Computed values

Within r²SCAN with HSE06 band edges, H_i in CuBO2 [I-42d, tetragonal] is found to have a unpaired electrons (charge +1) of 0.00, a unpaired electrons (charge 0) of 1 and a unpaired electrons (charge -1) of 0.00.
Mg3TiPt4 [P4/mmm] was studied in r2SCAN, where its computed band gap with spin-orbit coupling equals 0.00 eV.
intermetallic CuSn2 [Pnma, orthorhombic] was studied in r2SCAN, where its states at the Fermi level per eV per atom of its element (Cu 3d) equals 0.088, its states at the Fermi level per eV per atom of its element (Sn 5s) equals 0.095 and its states at the Fermi level per eV per atom of its element (Sn 5p) equals 0.36.
TlCaAsCl6 [P312, trigonal] was studied in r²SCAN+rVV10, where its electrons per atom (filled shells, Cl 3p) equals 5.5 and its band centre from the valence band top (filled shells, Cl 3p) equals -2.38 eV.
V_Cd in magnesium cadmium sulfide MgCd2S3 [Imm2, orthorhombic] (in the growth limit that most favours this defect) was studied in r²SCAN with HSE06 band edges (remark: further charges may be stable), where its formation energy with Fermi level at valence band top (charge -2) equals 5.27 eV.
LaAlV2O8 [P-3m1] was studied in r2SCAN, where its energy above hull equals 39 meV/atom, its cohesive energy equals 6.33 eV/atom and its density equals 4.03 g/cm³.
the barium yttrium oxide Ba3Y2O6 [Pbam, orthorhombic] was studied in r2SCAN, where its energy above hull equals 94 meV/atom, its cohesive energy equals 6.05 eV/atom and its density equals 5.78 g/cm³.
The (100) surface of TaWO4 [I41md] was studied in r2SCAN, where its work function equals 4.15 eV.